{"compound": "CaYAlO4 (CALYO)", "space_group": "I4mm, #107", "method": "DFT-r2SCAN", "Y 4d orbital occupancy per atom": 1.2, "mean energy of the filled yttrium 4d states measured from the valence band edge [eV]": -2.49, "Al 3p orbital occupancy per atom": 0.7, "mean energy of the filled aluminum 3p states measured from the valence band edge [eV]": -3.94, "O 2p orbital occupancy per atom": 5.2, "mean energy of the filled oxygen 2p states measured from the valence band edge [eV]": -2.13}
{"compound": "BaGa4O7", "space_group": "P6_3/m, #176", "method": "DFT-r2SCAN", "O 2p orbital occupancy per atom": 5.0, "mean energy of the filled oxygen 2p states measured from the valence band edge [eV]": -1.81}
{"compound": "Ag3Al5", "space_group": "C2/m, #12", "method": "DFT-r2SCAN", "Ag 4d orbital occupancy per atom": 9.7, "occupied Ag 4d band centre relative to E_F [eV]": -5.88, "Al 3p orbital occupancy per atom": 2.3, "occupied Al 3p band centre relative to E_F [eV]": -4.29}
{"compound": "ZrTaNb14", "space_group": "Cmmm, #65", "method": "DFT-r2SCAN", "Zr 4d orbital occupancy per atom": 3.1, "occupied Zr 4d band centre relative to E_F [eV]": -1.60, "Ta 5d orbital occupancy per atom": 3.9, "occupied Ta 5d band centre relative to E_F [eV]": -1.60, "Nb 4d orbital occupancy per atom": 4.2, "occupied Nb 4d band centre relative to E_F [eV]": -1.63}
{"compound": "CrRh6Ga", "space_group": "P4/mmm", "method": "DFT-r2SCAN", "Ga 4p orbital occupancy per atom": 2.1, "occupied Ga 4p band centre relative to E_F [eV]": -3.98}
{"compound": "Rb2TlTcI8", "space_group": "P2/m, #10", "method": "r2SCAN+rVV10", "Rb 4p orbital occupancy per atom": 6.0, "mean energy of the filled rubidium 4p states measured from the valence band edge [eV]": -10.70, "Tl 6s orbital occupancy per atom": 1.6, "mean energy of the filled thallium 6s states measured from the valence band edge [eV]": -5.39, "Tl 6p orbital occupancy per atom": 1.4, "Tc 4d orbital occupancy per atom": 5.6}
{"compound": "C13H23BN2", "space_group": "P2_1, #4", "method": "r2SCAN+rVV10", "N 2p orbital occupancy per atom": 3.0, "mean energy of the filled nitrogen 2p states measured from the valence band edge [eV]": -6.09}
{"compound": "CeHf2N4", "space_group": "Cmcm, #63", "method": "DFT-r2SCAN", "Ce 5d orbital occupancy per atom": 1.6, "occupied Ce 5d band centre relative to E_F [eV]": -3.04, "Ce 4f orbital occupancy per atom": 0.9, "occupied Ce 4f band centre relative to E_F [eV]": -1.62, "Hf 5d orbital occupancy per atom": 1.9, "occupied Hf 5d band centre relative to E_F [eV]": -3.25}
{"compound": "La5Pt2O12", "space_group": "C2/m", "method": "DFT-r2SCAN", "O 2p orbital occupancy per atom": 4.8, "occupied O 2p band centre relative to E_F [eV]": -2.50}
{"compound": "NaH2PO4·2H2O", "space_group": "P2_12_12_1, #19", "method": "DFT-r2SCAN", "H 1s orbital occupancy per atom": 0.4, "mean energy of the filled hydrogen 1s states measured from the valence band edge [eV]": -6.25, "P 3p orbital occupancy per atom": 1.1, "mean energy of the filled phosphorus 3p states measured from the valence band edge [eV]": -4.93, "O 2p orbital occupancy per atom": 5.0, "mean energy of the filled oxygen 2p states measured from the valence band edge [eV]": -2.63}
{"compound": "Cu5Ge2Te7", "space_group": "C2, #5", "method": "r2SCAN+rVV10", "Cu 3d orbital occupancy per atom": 9.8, "occupied Cu 3d band centre relative to E_F [eV]": -2.58, "Ge 4s orbital occupancy per atom": 1.5, "occupied Ge 4s band centre relative to E_F [eV]": -9.43, "Ge 4p orbital occupancy per atom": 2.4, "Te 5s orbital occupancy per atom": 1.8}
{"compound": "RhZn2In", "space_group": "I4/mmm, #139", "method": "DFT-r2SCAN", "In 5p orbital occupancy per atom": 2.7, "occupied In 5p band centre relative to E_F [eV]": -4.22}